* ordered InTe₀.₅Se₀.₅ (space group R3m): revPBE+D3(BJ) unit-cell volume (hexagonal axes) 379.4 Å³, number of atoms in the cell 12, volume per atom 31.62 Å³
* FeLa₄Sb₂Se₁₀ (space group Pbcm): r2SCAN+rVV10 volume of the unit cell (68 atoms) 1716 Å³